Formula & Theory & Remark & Phonon heat capacity Cv(100 K) in the harmonic approximation [kJ/(kg K)] & Phonon heat capacity Cv(150 K) in the harmonic approximation [kJ/(kg K)] & Phonon heat capacity Cv(200 K) in the harmonic approximation [kJ/(kg K)] & Phonon heat capacity Cv(250 K) in the harmonic approximation [kJ/(kg K)] & Phonon heat capacity Cv(300 K) in the harmonic approximation [kJ/(kg K)] & Phonon heat capacity Cv(400 K) in the harmonic approximation [kJ/(kg K)] \\
\hline
non-crystalline CH (density 1.738 g/cm³) & r2SCAN+rVV10 & a learned potential made the glass & 0.268 & 0.471 & 0.674 & 0.881 & 1.09 & 1.50 \\
non-crystalline titanium hafnium oxide (Ti₀.₆₅Hf₀.₃₅O₂) & r2SCAN+rVV10 & a learned potential made the glass & 0.164 & 0.260 & 0.337 & 0.395 & 0.438 & 0.493 \\
amorphous In15Sb5Se80 & r2SCAN+rVV10 & a learned potential made the glass & 0.215 & 0.249 & 0.264 & 0.272 & 0.277 & 0.282 \\